Calculated properties

tetragonal Fe<sub>3</sub>Ho<sub>2</sub>Si<sub>5</sub> (No. 128) was studied in r2SCAN, where its shear modulus of elasticity equals 108 GPa, its Young's modulus of elasticity equals 257 GPa, its negative ratio of transverse to axial strain equals 0.19, its density equals 7.34 g cm⁻³, its modulus of hydrostatic compression equals 137 GPa and its Ranganathan–Ostoja-Starzewski anisotropy index equals 0.13.
FeH2P3O10 (P21/c) was studied in r2SCAN+U, where its shear modulus of elasticity equals 27.5 GPa, its Young's modulus of elasticity equals 64.8 GPa, its negative ratio of transverse to axial strain equals 0.18, its density equals 2.76 g cm⁻³, its modulus of hydrostatic compression equals 31.5 GPa and its Ranganathan–Ostoja-Starzewski anisotropy index equals 0.83.
Within r2SCAN, quartz-type BPO4 (P3121) is found to have a shear modulus of elasticity of 89 GPa and a Young's modulus of elasticity of 204 GPa.
tetragonal AgY<sub>4</sub>La<sub>3</sub> (No. 123) was studied in r2SCAN, where its shear modulus of elasticity equals 26.6 GPa, its Young's modulus of elasticity equals 64.7 GPa, its negative ratio of transverse to axial strain equals 0.22, its density equals 5.61 g cm⁻³, its modulus of hydrostatic compression equals 38.0 GPa and its Ranganathan–Ostoja-Starzewski anisotropy index equals 0.53.
Experimentally, OsGe2 (C2/m) has a density of 11.1 g/cm³ (monoclinic, pycnometric). Within r2SCAN, monoclinic osmium digermanide (OsGe<sub>2</sub>) (No. 12) is found to have a shear modulus of elasticity of 120 GPa, a Young's modulus of elasticity of 294 GPa, a negative ratio of transverse to axial strain of 0.23, a density of 11.8 g cm⁻³, a modulus of hydrostatic compression of 179 GPa and a Ranganathan–Ostoja-Starzewski anisotropy index of 0.15.
Within r2SCAN+rVV10, cubic La<sub>4</sub>AsS<sub>3</sub> (No. 221) is found to have a shear modulus of elasticity of 45.6 GPa, a Young's modulus of elasticity of 116 GPa, a negative ratio of transverse to axial strain of 0.27, a density of 5.73 g cm⁻³, a modulus of hydrostatic compression of 82.9 GPa and a Ranganathan–Ostoja-Starzewski anisotropy index of 1.7.
hexagonal Ga<sub>2</sub>Rh<sub>3</sub>Sr (No. 191) was studied in r2SCAN, where its shear modulus of elasticity equals 65.8 GPa, its Young's modulus of elasticity equals 170 GPa, its negative ratio of transverse to axial strain equals 0.29, its density equals 8.40 g cm⁻³, its modulus of hydrostatic compression equals 132 GPa and its Ranganathan–Ostoja-Starzewski anisotropy index equals 0.18.
Within r2SCAN, tetragonal ordered Sn<sub>0.75</sub>Ge<sub>0.25</sub> (No. 115) is found to have a shear modulus of elasticity of 29.2 GPa, a Young's modulus of elasticity of 72.8 GPa, a negative ratio of transverse to axial strain of 0.25, a density of 5.55 g cm⁻³, a modulus of hydrostatic compression of 47.7 GPa and a Ranganathan–Ostoja-Starzewski anisotropy index of 0.37.